First-principles data

Task: estimate the DFT-r2SCAN result for Sn2Zn3Li2S8 (P-4).
Answer: average volume per atom 22 Å³ per atom

Q: What does DFT-HSE06 give for BaCo(SO4)2 (R-3) (remark: the magnetic order is undecided)?
A: The maximum local magnetic moment is 2.68 μ_B, the saturation magnetic polarisation J_s is 0.23 T and the ferromagnetic stabilization energy relative to the lowest competing magnetic order is 0.0 meV per magnetic atom.

Q: What does r2SCAN+SOC give for holes in K2Pb(SO4)2 (R-3m)?
A: The max. power factor/τ (T = 300 K) is 16 ×10¹⁰ W/(m K² s), the max. power factor/τ (T = 600 K) is 22 ×10¹⁰ W/(m K² s) and the max. power factor/τ (T = 900 K) is 23 ×10¹⁰ W/(m K² s).

Task: estimate the r2SCAN+rVV10 with HSE06 band edges result for an interstitial hydrogen atom in In4HgP4S (R3m).
Answer: (+/0) donor level above the valence band 1.16 eV and (+/0) donor level below the conduction band 0.01 eV

Task: estimate the DFT-PBEsol result for ordered Ga0.2Al0.8Sb (I-4).
Answer: elastic tensor component C13 39.79 GPa, elastic tensor component C33 80.78 GPa, elastic tensor component C44 37.46 GPa, ν_H 0.268, calculated Vickers hardness (empirical relation) 4.440 GPa and longitudinal wave speed c_L in a polycrystal 4.540 km s⁻¹

Q: What does r2SCAN+rVV10 give for Si-Zr-Ca-Al-O-N glass (cation ratio Si:Zr:Ca:Al = 64:17:10:9, N/(N+O) = 0.28) (remark: a learned potential made the glass)?
A: The harmonic specific heat at 100 K is 0.221 J/g·K, the harmonic specific heat at 150 K is 0.354 J/g·K, the harmonic specific heat at 200 K is 0.466 J/g·K, the harmonic specific heat at 250 K is 0.559 J/g·K, the harmonic specific heat at 300 K is 0.634 J/g·K and the harmonic specific heat at 400 K is 0.745 J/g·K.

Q: What does DFT-r2SCAN give for a (001) slab of TaLuO4 (I41/a) (top layer 2 O, then LuTa, from the bulk band edges)?
A: The surface electron affinity (EA) is 3.1 eV.

Q: What does r2SCAN+rVV10 give for AgIn3Sb2Te2 (P-4m2) (at 600 K)?
A: The a-axis lattice thermal conductivity of a single 100 nm grain is 0.95 W m⁻¹ K⁻¹, the κ_L along b in a single 100 nm grain is 0.95 W m⁻¹ K⁻¹ and the lattice thermal conductivity along the c axis within a single 100 nm grain is 0.55 W m⁻¹ K⁻¹.

Task: estimate the DFT-r2SCAN result for Ca4SeS3 (P2/c).
Answer: elastic stiffness constant C44 47.3 GPa, elastic stiffness constant C55 47.4 GPa, elastic stiffness constant C66 40.9 GPa, elastic stiffness constant C15 -9.2 GPa, elastic stiffness constant C25 9.1 GPa and elastic stiffness constant C35 0.0 GPa

Task: estimate the r2SCAN+rVV10 result for TiSi2(010) (Cmcm) on a monoclinic NdS2(100) substrate.
Answer: minimum interfacial distance 2.40 angstrom and dipole potential step across the interface -0.96 eV

Q: What does DFT-r2SCAN give for GdTl2NaF6 (I4/m)?
A: The calculated E_gap is 4.6 eV.

Q: What does DFT-HSE06 give for Al2GaZr (I4/mmm)?
A: The lowest zone-centre optic mode frequency (negative when imaginary) is 79.83 cm⁻¹.